First-principles data

At the DFT (r2SCAN) level, Ti8Pt7Al15 (Imm2, no. 44) shows a unit-cell volume of 923.4 Å³, a number of atoms in the cell of 60 and a volume per atom of 15.39 Å³.
At the DFT-PBEsol level, rock-salt GaN (Fm-3m) shows a unit-cell volume of 75.30 Å³ and a number of formula units Z of 4.